Simulation summary

RuRh<sub>6</sub>Zn intermetallic (P4/mmm); r²SCAN; mean Bader atomic volume of ruthenium 13.2 Å^3; mean Bader atomic volume of rhodium 14.3 Å^3; mean Bader atomic volume of zinc 10.5 Å^3
rubidium silver iodide (RbAgI<sub>2</sub>) (Cmcm); r²SCAN+rVV10; mean Bader atomic volume of rubidium 30.2 Å^3; mean Bader atomic volume of silver 25.5 Å^3; mean Bader atomic volume of iodine 51.7 Å^3
Zr<sub>3</sub>Cu<sub>3</sub>Zn<sub>8</sub> intermetallic (Immm); r²SCAN; mean Bader atomic volume of zirconium 15.5 Å^3; mean Bader atomic volume of copper 13.7 Å^3; mean Bader atomic volume of zinc 15.7 Å^3
C<sub>10</sub>H<sub>20</sub>N<sub>2</sub>O<sub>6</sub> (P2<sub>1</sub>/c); r²SCAN+rVV10; mean Bader atomic volume of carbon 7.0 Å^3; mean Bader atomic volume of hydrogen 5.9 Å^3; mean Bader atomic volume of oxygen 16.8 Å^3; mean Bader atomic volume of nitrogen 10.4 Å^3